DFT results

Task: estimate the r2SCAN result for CaAu7 (space group Fm-3m).
Answer: field gradient Vzz (Ca) 0.00 ×10²¹ V/m²

Task: estimate the r2SCAN result for NaO6SbSr3 (space group R-3c, no. 167).
Answer: field gradient Vzz (O) 7.44 ×10²¹ V/m², field gradient's asymmetry (O) 0.14, quadrupole coupling size (O) 4.60 MHz and highest NQR line (O) 1.38 MHz

Task: estimate the r2SCAN result for Ag2BiLaO2S2 (space group P4mm, no. 99).
Answer: field gradient Vzz (Ag) 3.50 ×10²¹ V/m², field gradient's asymmetry (Ag) 0.32, field gradient Vzz (La) 5.86 ×10²¹ V/m², field gradient's asymmetry (La) 0.00, quadrupole coupling size (La) 29.2 MHz and highest NQR line (La) 6.25 MHz

Q: What does r2SCAN give for In3NiPt12 (space group P4/mmm, no. 123)?
A: The field gradient Vzz (Ni) is -2.12 ×10²¹ V/m², the quadrupole coupling size (Ni) is 8.29 MHz and the highest NQR line (Ni) is 4.56 MHz.